Computed values

When a pair made of substitutional Zn on the Ga site and substitutional Ca on the Ga site in wurtzite gallium nitride is calculated with HSE06, the metastable transition level above valence band (0/-1) is 0.41 eV and the metastable transition level below conduction band (0/-1) is 2.78 eV.
We ran HSE06 on a pair made of substitutional Zr on the Hf site and substitutional Ta on the Hf site in o-hafnium oxide in Pca2₁ and found that its metastable transition level above valence band (-1/-2) is 5.31 eV, its metastable transition level below conduction band (-1/-2) is 0.78 eV, its metastable transition level above valence band (-2/-3) is 5.23 eV and its metastable transition level below conduction band (-2/-3) is 0.86 eV.